DFT results

1. rhombohedral O6ScY3 (#148), Cl_O, site 18f at 0.03 0.21 0.4: r2SCAN with HSE06 band edges (+1/0) CTL above the VBM 5.02 eV, (+1/0) CTL below the CBM 1.20 eV
2. Ti3TaGa2C2 (P3m1): r2SCAN plasma frequency 3.19 eV, square root of the mean-square Fermi velocity 3.70 ×10⁵ m/s, ρ_0 × λ 20.5 ×10⁻¹⁶ Ω m², ħω_p,min 2.62 eV, maximum plasma energy ħω_p 3.44 eV, product of bulk resistivity and mean free path (ρ_0λ) along the optimal axis 18.0 ×10⁻¹⁶ Ω m²
3. monoclinic O5ScSr4 (#12): r2SCAN formation energy from the elements -2.99 eV/atom
4. TiTaCr4 (F-43m): SOGGA V/N 13.1 Å³/atom